DFT results

With DFT-r2SCAN, we obtain for the (001) surface of Tm3Os in Pnma (ending in Os over Tm) an E_vac − E_F of 3.30 eV.
Calculations on Ni3PdSi4 (010) in Pmm2, no. 25 (half a plane of PdSi termination above NiSi) with DFT-r2SCAN yield an E_vac − E_F of 4.76 eV.
Calculations on a (100)-oriented film of MoRu2Ni (about 8 Å thick ({11-20} on the underlying hexagonal axes), with Pt for the outermost Ni) with optB88-vdW yield an E_vac − E_F of 4.88 eV.
Calculations on a sheet of TaW2S4Se2 in Cm (2 layers) with r2SCAN+D3(BJ) (remark: doubtful) yield an E_vac − E_F of 5.50 eV.
Calculations on CoPd2Pt (001) in P4mm, no. 99 (Pd termination above Pt) with DFT-r2SCAN yield an E_vac − E_F of 5.10 eV.
Calculations on Ag2Cu3 (101) in P4/nmm, no. 129 (11.3 Å film) with DFT-PBEsol yield an E_vac − E_F of 4.41 eV.
With DFT-r2SCAN, we obtain for VFeP (210) in Pnma, no. 62 (P termination above V) an E_vac − E_F of 4.60 eV.
With DFT-r2SCAN, we obtain for D0a NbNi3 (102) (no spin) an E_vac − E_F of 4.67 eV.
Calculations on Ta5Si3N (10-10) in P63/mcm, no. 193 with DFT-r2SCAN yield an E_vac − E_F of 4.80 eV.
Calculations on the (021) surface of orthorhombic Fe3B in Pnma with DFT-r2SCAN yield an E_vac − E_F of 4.43 eV.
Calculations on LaY2Te4 (130) in Cmcm, no. 63 with r2SCAN+rVV10 yield an E_vac − E_F of 3.17 eV.
Calculations on the (100) surface of RhCo2 in P4/nmm (3.9 Å film) with AM05 yield an E_vac − E_F of 4.15 eV.
With mBEEF, we obtain for Mg3LaY2Ir3 (010) in Amm2, no. 38 (18.8 Å film) an E_vac − E_F of 3.07 eV.
Calculations on O3-NaTiS2 (10-11) in R-3m, no. 166 (half a plane of Na termination above S) with DFT-r2SCAN yield an E_vac − E_F of 3.16 eV.
Calculations on a nanosheet of PbZnO2 in P4mm, no. 99 (2 layers) with rev-vdW-DF2 (remark: doubtful) yield an E_vac − E_F of 4.30 eV.
Calculations on Ca2AuGa7 (001) in P4mm, no. 99 (half a plane of Ca termination above Ga) with DFT-r2SCAN yield an E_vac − E_F of 3.12 eV.
With HSEsol, we obtain for a (100) film of YTe2 (about 11 Å thick) an E_vac − E_F of 5.46 eV.
Calculations on the (110) surface of PdCdSb in F-43m with DFT-r2SCAN yield an E_vac − E_F of 4.61 eV.
With DFT-r2SCAN, we obtain for MgCo2Si (100) in P4/mmm, no. 123 (half a plane of Co termination above MgSi) an E_vac − E_F of 4.17 eV.
Calculations on the (121) surface of Sc2NbC3 in Immm with DFT-r2SCAN yield an E_vac − E_F of 2.99 eV.
Calculations on Ti3S (010) in Cmcm, no. 63 (9.2 Å film) with DFT-HSE06 yield an E_vac − E_F of 4.06 eV.
With DFT-PBEsol, we obtain for Sc3AsTe2 (010) in C2/c, no. 15 (6.0 Å film) an E_vac − E_F of 3.56 eV.
With DFT-r2SCAN, we obtain for the (10-10) surface of TiNiGa in P-62m (ending in half a plane of TiNiGa over Ga) an E_vac − E_F of 4.22 eV.
With r2SCAN+rVV10, we obtain for Rh4Co (110) in I4/m, no. 87 (4.2 Å film) an E_vac − E_F of 4.61 eV.